Computed values

Within r²SCAN+rVV10 with HSE06 band edges, P63/mmc WSe2(0001) on Pnma GeSe(100) is found to have a valence band offset Ev(WSe2) − Ev(GeSe) of -0.31 eV and a conduction band offset Ec(WSe2) − Ec(GeSe) of -0.23 eV.